Simulation summary

| Formula | Space group | Theory | Remark | Result |
|---|---|---|---|---|
| MgGa2SnAs4 | I-42m | HSE06 with spin–orbit coupling | - | Seebeck coefficient along a at zero doping and T = 600 K -666 μV K⁻¹; Seebeck coefficient along a at zero doping and T = 900 K -431 μV K⁻¹; Seebeck tensor component S<sub>cc</sub> at 600 K without doping -668 μV K⁻¹; Seebeck tensor component S<sub>cc</sub> at 900 K without doping -424 μV K⁻¹ |
| Cd<sub>4</sub>SeS<sub>3</sub> | Pmn2<sub>1</sub> | r2SCAN with spin–orbit coupling | - | Seebeck coefficient along a at zero doping and T = 900 K -624 μV K⁻¹; undoped thermopower at 900 K with ∇T along b -635 μV K⁻¹; Seebeck tensor component S<sub>cc</sub> at 900 K without doping -665 μV K⁻¹ |
| InGeTe3 | R-3 | r2SCAN with spin–orbit coupling | The undoped crystal's own electrons and holes change the coefficient by 10 μV/K or more up to 10¹⁹ per cm³ at 900 K, and the second set's often at heavier doping and lower temperature too. Those values hang on the gap, and on giving electrons and holes the same relaxation time. r2SCAN usually makes a gap too narrow. HSE06 gives these bands a gap of 0.95 eV | Seebeck coefficient along a at zero doping and T = 600 K -27 μV K⁻¹; Seebeck coefficient along a at zero doping and T = 900 K -103 μV K⁻¹; Seebeck tensor component S<sub>cc</sub> at 600 K without doping -548 μV K⁻¹; Seebeck tensor component S<sub>cc</sub> at 900 K without doping -299 μV K⁻¹ |
| Cd<sub>5</sub>Te<sub>4</sub>S | R3m | HSE06 with spin–orbit coupling | - | intrinsic S at 600 K -364 μV K⁻¹; intrinsic S at 900 K -276 μV K⁻¹ |
| BiSiSe3 | R-3 | r2SCAN with spin–orbit coupling | The undoped crystal's own electrons and holes change the coefficient by 10 μV/K or more up to 10¹⁸ per cm³ at 600 K and up to 10¹⁹ at 900 K, and the second set's often at heavier doping and lower temperature too. Those values hang on the gap, and on giving electrons and holes the same relaxation time. r2SCAN usually makes a gap too narrow. HSE06 gives these bands a gap of 0.72 eV | intrinsic S at 300 K -324 μV K⁻¹; intrinsic S at 600 K -136 μV K⁻¹; intrinsic S at 900 K -39 μV K⁻¹ |
| sylvanite (AgAuTe<sub>4</sub>) | - | r2SCAN with spin–orbit coupling | The undoped crystal's own electrons and holes change the coefficient by 10 μV/K or more up to 10²⁰ per cm³ at 300 K, up to 10²⁰ at 600 K and up to 10²⁰ at 900 K, and the second set's often at heavier doping and lower temperature too. Those values, of which some even have their sign reversed, hang on the overlap, and on giving electrons and holes the same relaxation time. r2SCAN can close a real gap. HSE06 gives these bands a gap of 0.05 eV | S (undoped, highest-σ direction, 300 K) -21 μV K⁻¹; S (undoped, highest-σ direction, 600 K) -33 μV K⁻¹; S (undoped, highest-σ direction, 900 K) -29 μV K⁻¹; thermoelectric power of the undoped crystal along its second-best conducting axis at 300 K 23 μV K⁻¹; thermoelectric power of the undoped crystal along its second-best conducting axis at 600 K 11 μV K⁻¹; thermoelectric power of the undoped crystal along its second-best conducting axis at 900 K -1 μV K⁻¹ |
| SnAs<sub>4</sub>Se<sub>7</sub> | P-3m1 | r2SCAN with spin–orbit coupling | The undoped crystal's own electrons and holes change the coefficient by 10 μV/K or more up to 10¹⁸ per cm³ at 300 K, up to 10¹⁹ at 600 K and up to 10²⁰ at 900 K, and the second set's often at heavier doping and lower temperature too. Those values, of which some even have their sign reversed, hang on the gap, and on giving electrons and holes the same relaxation time. r2SCAN usually makes a gap too narrow. HSE06 gives these bands a gap of 0.42 eV | intrinsic S at 300 K -182 μV K⁻¹; intrinsic S at 600 K -83 μV K⁻¹ |
| ZnSnP<sub>14</sub> | Pnma | HSE06 | - | Seebeck coefficient along a at zero doping and T = 900 K -54 μV K⁻¹; undoped thermopower at 900 K with ∇T along b -617 μV K⁻¹; Seebeck tensor component S<sub>cc</sub> at 900 K without doping -300 μV K⁻¹ |
| BiPdSbO6 | P312 | r2SCAN with spin–orbit coupling | The undoped crystal's own electrons and holes change the coefficient by 10 μV/K or more up to 10¹⁹ per cm³ at 900 K, and the second set's often at heavier doping and lower temperature too. Those values hang on the gap, and on giving electrons and holes the same relaxation time. r2SCAN usually makes a gap too narrow. HSE06 gives these bands a gap of 1.62 eV | Seebeck coefficient along a at zero doping and T = 600 K -546 μV K⁻¹; Seebeck coefficient along a at zero doping and T = 900 K -361 μV K⁻¹; Seebeck tensor component S<sub>cc</sub> at 600 K without doping -243 μV K⁻¹; Seebeck tensor component S<sub>cc</sub> at 900 K without doping -190 μV K⁻¹ |
| AsSeS | C2/m | HSE06 with spin–orbit coupling | - | S (undoped, highest-σ direction, 600 K) -613 μV K⁻¹; S (undoped, highest-σ direction, 900 K) -452 μV K⁻¹; thermoelectric power of the undoped crystal along its second-best conducting axis at 600 K 563 μV K⁻¹; thermoelectric power of the undoped crystal along its second-best conducting axis at 900 K 440 μV K⁻¹; intrinsic thermopower along the third most conductive direction at 600 K 312 μV K⁻¹; intrinsic thermopower along the third most conductive direction at 900 K 252 μV K⁻¹ |
| SrMgSi | Pnma | HSE06 with spin–orbit coupling | - | Seebeck coefficient along a at zero doping and T = 300 K 417 μV K⁻¹; Seebeck coefficient along a at zero doping and T = 600 K 162 μV K⁻¹; Seebeck coefficient along a at zero doping and T = 900 K 79 μV K⁻¹; undoped thermopower at 300 K with ∇T along b -500 μV K⁻¹; undoped thermopower at 600 K with ∇T along b -286 μV K⁻¹; undoped thermopower at 900 K with ∇T along b -198 μV K⁻¹ |
| AuAsO<sub>3</sub> | C2/m | HSE06 with spin–orbit coupling | - | S (undoped, highest-σ direction, 300 K) -242 μV K⁻¹; S (undoped, highest-σ direction, 600 K) -152 μV K⁻¹; S (undoped, highest-σ direction, 900 K) -127 μV K⁻¹; thermoelectric power of the undoped crystal along its second-best conducting axis at 300 K -132 μV K⁻¹; thermoelectric power of the undoped crystal along its second-best conducting axis at 600 K -77 μV K⁻¹; thermoelectric power of the undoped crystal along its second-best conducting axis at 900 K -56 μV K⁻¹ |